{"formula": "Ni2SeS", "sg": "Cmm2", "case": "at 300 K", "xc": "r2SCAN", "frequency below which heat is carried in 100 nm grains (50%) [cm-1]": 44, "frequency below which heat is carried in 100 nm grains (90%) [cm-1]": 77}
{"formula": "telluronevskite (Bi3TeSe2)", "sg": "P-3m1", "xc": "r²SCAN+rVV10", "interband ε2 (0.5 eV)": 15, "interband ε2 (0.75 eV)": 16, "interband ε2 (1 eV)": 17, "interband ε2 (1.25 eV)": 15, "interband ε2 (1.5 eV)": 15, "interband ε2 (2 eV)": 23}
{"formula": "calcium telluride (CaTe)", "sg": "P63/mmc", "experiment": "CaTe (NaCl type, Fm-3m): formation enthalpy -65 kcal/mol (298 K)", "xc": "r2SCAN", "formation energy [eV/atom]": -1.91}
{"formula": "α-TiNBr", "sg": "Pmmn", "xc": "r²SCAN+rVV10", "vibrational free energy (50 K) [meV/atom]": 57, "vibrational free energy (100 K) [meV/atom]": 55, "vibrational free energy (200 K) [meV/atom]": 42, "vibrational free energy (298 K) [meV/atom]": 20, "vibrational free energy (600 K) [meV/atom]": -83, "vibrational free energy (1000 K) [meV/atom]": -275}